tetragonal cupric oxide [I4/m, #87] was studied in r2SCAN+U, where its mean atoms-in-molecules (AIM) charge on Cu equals 1.15 e and its mean atoms-in-molecules (AIM) charge on O equals -1.15 e.

Within r2SCAN, La4RhGa [C2/c] is found to have a mean atoms-in-molecules (AIM) charge on La of 0.82 e, a mean atoms-in-molecules (AIM) charge on Rh of -1.56 e and a mean atoms-in-molecules (AIM) charge on Ga of -1.72 e.

Within r2SCAN+rVV10, monoclinic Tl5AcSe4 [C2/m, #12] is found to have a mean atoms-in-molecules (AIM) charge on Tl of 0.47 e, a mean atoms-in-molecules (AIM) charge on Ac of 1.98 e and a mean atoms-in-molecules (AIM) charge on Se of -1.08 e.

Within r2SCAN, Ba3CdRu2O9 [P63/mmc] is found to have a mean atoms-in-molecules (AIM) charge on Ba of 1.63 e, a mean atoms-in-molecules (AIM) charge on Cd of 1.39 e, a mean atoms-in-molecules (AIM) charge on Ru of 2.04 e and a mean atoms-in-molecules (AIM) charge on O of -1.15 e.

tetragonal Fr2MgF4 [I4/mmm, #139] was studied in r2SCAN, where its mean atoms-in-molecules (AIM) charge on Fr equals 0.91 e, its mean atoms-in-molecules (AIM) charge on Mg equals 1.80 e and its mean atoms-in-molecules (AIM) charge on F equals -0.91 e.

Within r2SCAN, orthorhombic Pt5Cu6Ag [Cmmm, #65] is found to have a mean atoms-in-molecules (AIM) charge on Pt of -0.46 e, a mean atoms-in-molecules (AIM) charge on Cu of 0.37 e and a mean atoms-in-molecules (AIM) charge on Ag of 0.06 e.

Within r2SCAN, tetragonal YZrCu [P4/nmm, #129] is found to have a mean atoms-in-molecules (AIM) charge on Y of 1.38 e, a mean atoms-in-molecules (AIM) charge on Zr of 0.89 e and a mean atoms-in-molecules (AIM) charge on Cu of -2.27 e.

tetragonal RaSrPdO2F2 [I4mm, #107] was studied in r2SCAN, where its mean atoms-in-molecules (AIM) charge on Ra equals 1.64 e, its mean atoms-in-molecules (AIM) charge on Sr equals 1.67 e, its mean atoms-in-molecules (AIM) charge on Pd equals 0.76 e, its mean atoms-in-molecules (AIM) charge on O equals -1.17 e and its mean atoms-in-molecules (AIM) charge on F equals -0.87 e.

orthorhombic nickel(III) phosphate [Pna2_1, #33] was studied in r2SCAN+U, where its mean atoms-in-molecules (AIM) charge on Ni equals 1.67 e, its mean atoms-in-molecules (AIM) charge on P equals 3.88 e and its mean atoms-in-molecules (AIM) charge on O equals -1.39 e.

Ir5ZnGa4 [P4/mmm] was studied in r2SCAN, where its mean atoms-in-molecules (AIM) charge on Ir equals -0.85 e, its mean atoms-in-molecules (AIM) charge on Zn equals 0.64 e and its mean atoms-in-molecules (AIM) charge on Ga equals 0.90 e.

Within r2SCAN, tetragonal Ca2Rh4GaAs3 [P-4m2, #115] is found to have a mean atoms-in-molecules (AIM) charge on Ca of 1.42 e, a mean atoms-in-molecules (AIM) charge on Rh of -0.59 e, a mean atoms-in-molecules (AIM) charge on Ga of 0.44 e and a mean atoms-in-molecules (AIM) charge on As of -0.31 e.

orthorhombic TiWCo6 [Cmmm, #65] was studied in r2SCAN, where its mean atoms-in-molecules (AIM) charge on Ti equals 1.40 e, its mean atoms-in-molecules (AIM) charge on W equals 0.72 e and its mean atoms-in-molecules (AIM) charge on Co equals -0.35 e.

Within r2SCAN, tetragonal Pd5Ag4Zn [P4/mmm, #123] is found to have a mean atoms-in-molecules (AIM) charge on Pd of -0.20 e, a mean atoms-in-molecules (AIM) charge on Ag of 0.12 e and a mean atoms-in-molecules (AIM) charge on Zn of 0.51 e.

rhombohedral tin sesquiselenide [R-3c, #167] was studied in r2SCAN+rVV10, where its mean atoms-in-molecules (AIM) charge on Sn equals 1.14 e and its mean atoms-in-molecules (AIM) charge on Se equals -0.76 e.

Within r2SCAN+U, Sr2NiPaO6 [C2/m] is found to have a mean atoms-in-molecules (AIM) charge on Sr of 1.62 e, a mean atoms-in-molecules (AIM) charge on Ni of 1.48 e, a mean atoms-in-molecules (AIM) charge on Pa of 2.83 e and a mean atoms-in-molecules (AIM) charge on O of -1.26 e.

monoclinic Sc6Ge2AsTe3 [C2/m, #12] was studied in r2SCAN, where its mean atoms-in-molecules (AIM) charge on Sc equals 1.61 e, its mean atoms-in-molecules (AIM) charge on Ge equals -1.95 e, its mean atoms-in-molecules (AIM) charge on As equals -1.81 e and its mean atoms-in-molecules (AIM) charge on Te equals -1.32 e.

Within r2SCAN, cubic BaSrAgGe [F-43m, #216] is found to have a mean atoms-in-molecules (AIM) charge on Ba of 1.15 e, a mean atoms-in-molecules (AIM) charge on Sr of 1.35 e, a mean atoms-in-molecules (AIM) charge on Ag of -0.86 e and a mean atoms-in-molecules (AIM) charge on Ge of -1.64 e.

Within r2SCAN, hexagonal Ga5O7(OH) [P6_3mc, #186] is found to have a mean atoms-in-molecules (AIM) charge on Ga of 2.00 e, a mean atoms-in-molecules (AIM) charge on O of -1.33 e and a mean atoms-in-molecules (AIM) charge on H of 0.65 e.

Within r2SCAN+rVV10, KNdTe2 [R-3m] is found to have a mean atoms-in-molecules (AIM) charge on K of 0.79 e, a mean atoms-in-molecules (AIM) charge on Nd of 1.79 e and a mean atoms-in-molecules (AIM) charge on Te of -1.29 e.

triclinic V3WAl [P-1, #2] was studied in r2SCAN, where its mean atoms-in-molecules (AIM) charge on V equals 0.33 e, its mean atoms-in-molecules (AIM) charge on W equals -0.96 e and its mean atoms-in-molecules (AIM) charge on Al equals -0.03 e.

Within r2SCAN+rVV10, trigonal CeIrI [P-3m1, #164] is found to have a mean atoms-in-molecules (AIM) charge on Ce of 1.67 e, a mean atoms-in-molecules (AIM) charge on Ir of -1.01 e and a mean atoms-in-molecules (AIM) charge on I of -0.66 e.

Within r2SCAN, monoclinic Y3IrZn3 [C2/m, #12] is found to have a mean atoms-in-molecules (AIM) charge on Y of 1.58 e, a mean atoms-in-molecules (AIM) charge on Ir of -1.94 e and a mean atoms-in-molecules (AIM) charge on Zn of -0.94 e.

SrAlSi5O2N7 [P1] was studied in r2SCAN, where its mean atoms-in-molecules (AIM) charge on Sr equals 1.65 e, its mean atoms-in-molecules (AIM) charge on Al equals 2.53 e, its mean atoms-in-molecules (AIM) charge on Si equals 3.22 e, its mean atoms-in-molecules (AIM) charge on O equals -1.71 e and its mean atoms-in-molecules (AIM) charge on N equals -2.41 e.

Within r2SCAN, triclinic Ag3In(IO3)6 [P-1, #2] is found to have a mean atoms-in-molecules (AIM) charge on Ag of 0.75 e, a mean atoms-in-molecules (AIM) charge on In of 2.10 e, a mean atoms-in-molecules (AIM) charge on I of 2.70 e and a mean atoms-in-molecules (AIM) charge on O of -1.14 e.